| formula | space group | case | theory | result |
|---|---|---|---|---|
| Na2MnHf2Se6 | C2/m, monoclinic | - | r2SCAN+rVV10 | Curie Weiss temperature -22 K |
| BaRh2B2 | Fddd, orthorhombic | - | r2SCAN | mean Bader charge (Ba) 1.29 e; mean Bader charge (Rh) -0.49 e; mean Bader charge (B) -0.15 e |
| EuGa2O4 | Ama2, orthorhombic | - | HSE06 | calculated least direct gap 1.00 eV |
| LaYPt2 | Amm2, orthorhombic | -0.8% (001) biaxial strain | r2SCAN | lowest optical phonon at the zone centre (negative if imaginary) 66.75 cm⁻¹ |